First-principles data

Task: estimate the DFT-LDA result for rhombohedral Cd3PbSe4 (space group R3m, No. 160).
Answer: unit cell volume (hexagonal axes, Z = 3) 710.6 Å³

Task: estimate the optB88-vdW result for rock-salt SnTe (space group Fm-3m).
Answer: cell volume (Z = 4) 264.0 Å³

Q: What does HSE give for orthorhombic La2NiSn3 (space group Pmm2, No. 25)?
A: The unit cell volume (Z = 1) is 161.0 Å³.

Q: What does BEEF-vdW give for orthorhombic V3Cr4W5 (space group Imm2, No. 44)?
A: The unit cell volume is 337.1 Å³ and the number of atoms in the cell is 24.

Task: estimate the PET-MAD-S 1.6 (machine-learned potential) result for tetragonal Ag2ScInS4 (space group I-4, No. 82).
Answer: cell volume V (Z = 2) 390.4 Å³ and volume per atom 24.40 Å³

Q: What does r2SCAN+rVV10 give for monoclinic HfPoSe4 (space group P2/m, No. 10)?
A: The volume of the unit cell (6 atoms) is 165.7 Å³ and the volume per atom is 27.61 Å³.

Q: What does GGA-PBE give for InGaSbAs (space group R3m)?
A: The cell volume (hexagonal axes) is 719.5 Å³ and the number of formula units Z is 6.

Q: What does GGA-PBEsol give for cubic BaPtZn3 (space group Pm-3m, No. 221)?
A: The unit cell volume (Z = 1) is 114.9 Å³.

Q: What does GGA-PBEsol give for monoclinic Ca2La2CuAgP4 (space group Cm, No. 8)?
A: The cell volume V is 471.1 Å³ and the number of formula units Z is 2.

Q: What does r²SCAN give for tetragonal VNiPd14 (space group P4/mmm, No. 123)?
A: The volume of the conventional unit cell is 233.6 Å³ and the number of formula units Z is 1.

Q: What does GGA-PBE give for cubic Ba2BiTaO6 (space group Fm-3m)?
A: The volume of the unit cell is 653.6 Å³ and the number of formula units Z is 4.

Task: estimate the r2SCAN+SOC result for HfWSn (space group I4/mmm).
Answer: conventional cell volume (Z = 4) 241.3 Å³ and volume per atom 20.11 Å³